Computed values

Calculations on CaCuN (space group C2/c) with r²SCAN yield a 3d orbital population per Cu atom (occupied states) of 9.6, an occupied Cu 3d band centre relative to the VBM of -2.91 eV, a 2p orbital population per N atom (occupied states) of 4.7 and an occupied N 2p band centre relative to the VBM of -2.85 eV.
Calculations on In5Te (space group Cm) with r²SCAN yield a 5p orbital population per Te atom (occupied states) of 4.2 and an occupied Te 5p band centre relative to EF of -3.30 eV.
Calculations on Co2As2O5 (space group #2) with r2SCAN+U yield a 2p orbital population per O atom (occupied states) of 5.1 and an occupied O 2p band centre relative to the VBM of -3.87 eV.
Calculations on CuZnRhF6 (space group #102) with r²SCAN yield a 2p orbital population per F atom (occupied states) of 5.7 and an occupied F 2p band centre relative to the VBM of -6.45 eV.
Calculations on La2Tc2Cl (space group #194) with r2SCAN+rVV10 yield a 5d orbital population per La atom (occupied states) of 2.0, an occupied La 5d band centre relative to EF of -2.24 eV, a 4f orbital population per La atom (occupied states) of 0.2, an occupied La 4f band centre relative to EF of -2.09 eV, a 4d orbital population per Tc atom (occupied states) of 6.1 and an occupied Tc 4d band centre relative to EF of -2.66 eV.
Calculations on TlLa(CO3)2 (space group #15) with r²SCAN yield a 4f orbital population per La atom (occupied states) of 0.2, an occupied La 4f band centre relative to the VBM of -2.33 eV, a 2p orbital population per C atom (occupied states) of 1.4, an occupied C 2p band centre relative to the VBM of -5.87 eV, a 2p orbital population per O atom (occupied states) of 4.7 and an occupied O 2p band centre relative to the VBM of -2.98 eV.
With r²SCAN, we obtain for Ti5Pd6Sn (space group #71) a 5p orbital population per Sn atom (occupied states) of 3.0 and an occupied Sn 5p band centre relative to EF of -3.73 eV.
Calculations on Ag3FeBr6 (space group #4) with r2SCAN+U+rVV10 yield a 4d orbital population per Ag atom (occupied states) of 9.9, an occupied Ag 4d band centre relative to the VBM of -2.78 eV, a 3d orbital population per Fe atom (occupied states) of 6.0, an occupied Fe 3d band centre relative to the VBM of -6.51 eV, a 4p orbital population per Br atom (occupied states) of 5.5 and an occupied Br 4p band centre relative to the VBM of -2.81 eV.
With r2SCAN+U, we obtain for ZnNi2SbO6 (space group #146) a 3d orbital population per Zn atom (occupied states) of 9.9, an occupied Zn 3d band centre relative to EF of -4.93 eV, a 3d orbital population per Ni atom (occupied states) of 8.1, an occupied Ni 3d band centre relative to EF of -3.52 eV, a 5s orbital population per Sb atom (occupied states) of 0.7 and an occupied Sb 5s band centre relative to EF of -8.76 eV.
With r²SCAN, we obtain for Ca8Rh2In (space group #5) a 4d orbital population per Rh atom (occupied states) of 9.1, an occupied Rh 4d band centre relative to EF of -1.80 eV, a 5s orbital population per In atom (occupied states) of 1.7, an occupied In 5s band centre relative to EF of -5.38 eV, a 5p orbital population per In atom (occupied states) of 3.5 and an occupied In 5p band centre relative to EF of -1.27 eV.
Calculations on Cs2Cu2ZrS4 (space group #21) with r2SCAN+rVV10 yield a 5p orbital population per Cs atom (occupied states) of 6.0, an occupied Cs 5p band centre relative to the VBM of -8.49 eV, a 3d orbital population per Cu atom (occupied states) of 9.7, an occupied Cu 3d band centre relative to the VBM of -1.53 eV, a 4d orbital population per Zr atom (occupied states) of 3.0 and a 3p orbital population per S atom (occupied states) of 4.9.
With r²SCAN, we obtain for MgNi2Cu3 (space group P6/mmm) a 3d orbital population per Ni atom (occupied states) of 9.0, an occupied Ni 3d band centre relative to EF of -1.40 eV, a 3d orbital population per Cu atom (occupied states) of 9.8 and an occupied Cu 3d band centre relative to EF of -3.02 eV.
With r2SCAN+rVV10, we obtain for RbHg5Br11 (space group #12) a 4p orbital population per Rb atom (occupied states) of 6.0, an occupied Rb 4p band centre relative to the VBM of -9.25 eV, a 5d orbital population per Hg atom (occupied states) of 9.9, an occupied Hg 5d band centre relative to the VBM of -5.63 eV, a 4p orbital population per Br atom (occupied states) of 5.5 and an occupied Br 4p band centre relative to the VBM of -1.42 eV.
Calculations on YbY2RhPd2Pb3 (space group #38) with r²SCAN yield a 6p orbital population per Pb atom (occupied states) of 2.8 and an occupied Pb 6p band centre relative to EF of -2.66 eV.
With r²SCAN, we obtain for perovskite KZnF3 a 3p orbital population per K atom (occupied states) of 6.0, an occupied K 3p band centre relative to the VBM of -10.81 eV, a 3d orbital population per Zn atom (occupied states) of 10, an occupied Zn 3d band centre relative to the VBM of -3.31 eV, a 2p orbital population per F atom (occupied states) of 5.8 and an occupied F 2p band centre relative to the VBM of -2.76 eV.
Calculations on Ba5Sr4Mg2 (space group #55) with r²SCAN yield a 5p orbital population per Ba atom (occupied states) of 6.0 and an occupied Ba 5p band centre relative to EF of -14.59 eV.
With r²SCAN, we obtain for SrCa2AsN (space group #123) a 4s orbital population per As atom (occupied states) of 1.8, an occupied As 4s band centre relative to the VBM of -9.83 eV, a 4p orbital population per As atom (occupied states) of 4.9, an occupied As 4p band centre relative to the VBM of -1.80 eV, a 2p orbital population per N atom (occupied states) of 4.9 and an occupied N 2p band centre relative to the VBM of -1.60 eV.
Calculations on Mg3(AsO4)2 (space group #64) with r²SCAN yield a 4s orbital population per As atom (occupied states) of 0.5, an occupied As 4s band centre relative to the VBM of -8.64 eV, a 4p orbital population per As atom (occupied states) of 1.2, an occupied As 4p band centre relative to the VBM of -4.96 eV, a 2p orbital population per O atom (occupied states) of 5.2 and an occupied O 2p band centre relative to the VBM of -2.53 eV.
With r2SCAN+rVV10, we obtain for CsNaMnS3 (space group #63) a 5p orbital population per Cs atom (occupied states) of 6.0, an occupied Cs 5p band centre relative to EF of -7.84 eV, a 3d orbital population per Mn atom (occupied states) of 5.4, an occupied Mn 3d band centre relative to EF of -3.19 eV, a 3p orbital population per S atom (occupied states) of 4.9 and an occupied S 3p band centre relative to EF of -2.32 eV.
With r²SCAN, we obtain for Lu8Te (space group #189) a 5d orbital population per Lu atom (occupied states) of 2.1, an occupied Lu 5d band centre relative to EF of -1.30 eV, a 4f orbital population per Lu atom (occupied states) of 14, an occupied Lu 4f band centre relative to EF of -5.12 eV, a 5s orbital population per Te atom (occupied states) of 1.6 and an occupied Te 5s band centre relative to EF of -12.69 eV.
With r2SCAN+rVV10, we obtain for LiTl2PaS4 (space group #10) a 6s orbital population per Tl atom (occupied states) of 1.8, an occupied Tl 6s band centre relative to the VBM of -4.21 eV, a 6p orbital population per Tl atom (occupied states) of 0.9, a 6d orbital population per Pa atom (occupied states) of 2.8, a 5f orbital population per Pa atom (occupied states) of 1.7 and an occupied Pa 5f band centre relative to the VBM of -1.47 eV.
Calculations on LaZn2Ga2 (space group #139) with r²SCAN yield a 5d orbital population per La atom (occupied states) of 2.5, an occupied La 5d band centre relative to EF of -2.20 eV, a 4f orbital population per La atom (occupied states) of 0.2, an occupied La 4f band centre relative to EF of -1.59 eV, a 3d orbital population per Zn atom (occupied states) of 9.9 and an occupied Zn 3d band centre relative to EF of -7.54 eV.
Calculations on Mg2NH (space group I41/amd) with r²SCAN yield a 2p orbital population per N atom (occupied states) of 5.1, an occupied N 2p band centre relative to the VBM of -1.34 eV, a 1s orbital population per H atom (occupied states) of 1.7 and an occupied H 1s band centre relative to the VBM of -3.34 eV.
With r²SCAN, we obtain for CaIrAsO6 (space group #163) a 2p orbital population per O atom (occupied states) of 4.9 and an occupied O 2p band centre relative to the VBM of -4.15 eV.
With r²SCAN, we obtain for Mn3Co20B6 (space group #225) a 3d orbital population per Mn atom (occupied states) of 5.7, an occupied Mn 3d band centre relative to EF of -2.26 eV, a 3d orbital population per Co atom (occupied states) of 7.8, an occupied Co 3d band centre relative to EF of -2.50 eV, a 2p orbital population per B atom (occupied states) of 2.9 and an occupied B 2p band centre relative to EF of -4.70 eV.
With r²SCAN, we obtain for CdScNpO6 (space group #163) a 5f orbital population per Np atom (occupied states) of 3.5, an occupied Np 5f band centre relative to the VBM of -2.02 eV, a 2p orbital population per O atom (occupied states) of 4.7 and an occupied O 2p band centre relative to the VBM of -2.20 eV.
With r²SCAN, we obtain for Ca2NiAu (space group #38) a 3d orbital population per Ni atom (occupied states) of 9.2, an occupied Ni 3d band centre relative to EF of -1.10 eV, a 5d orbital population per Au atom (occupied states) of 9.8 and an occupied Au 5d band centre relative to EF of -5.02 eV.
Calculations on Zr2CoRhAs2 (space group #6) with r²SCAN yield a 4d orbital population per Zr atom (occupied states) of 3.0, an occupied Zr 4d band centre relative to the VBM of -2.33 eV, a 3d orbital population per Co atom (occupied states) of 8.0, an occupied Co 3d band centre relative to the VBM of -1.41 eV, a 4d orbital population per Rh atom (occupied states) of 8.3 and an occupied Rh 4d band centre relative to the VBM of -2.81 eV.
With r²SCAN, we obtain for Ca3Pd2Zn (space group Pnma) a 4d orbital population per Pd atom (occupied states) of 9.7, an occupied Pd 4d band centre relative to EF of -2.93 eV, a 3d orbital population per Zn atom (occupied states) of 10 and an occupied Zn 3d band centre relative to EF of -7.52 eV.
Calculations on C2H2BNF4 (space group #4) with r2SCAN+rVV10 yield a 2p orbital population per N atom (occupied states) of 3.6, an occupied N 2p band centre relative to the VBM of -3.12 eV, a 2p orbital population per F atom (occupied states) of 5.5 and an occupied F 2p band centre relative to the VBM of -2.26 eV.
Calculations on Sr2Cu3AuSb4 (space group #115) with r²SCAN yield a 3d orbital population per Cu atom (occupied states) of 9.8, an occupied Cu 3d band centre relative to EF of -3.16 eV, a 5d orbital population per Au atom (occupied states) of 9.7, an occupied Au 5d band centre relative to EF of -4.97 eV, a 5s orbital population per Sb atom (occupied states) of 1.8 and an occupied Sb 5s band centre relative to EF of -9.63 eV.
With r2SCAN+rVV10, we obtain for Cs2YGaCl6 (space group #14) a 3p orbital population per Cl atom (occupied states) of 5.5 and an occupied Cl 3p band centre relative to the VBM of -2.55 eV.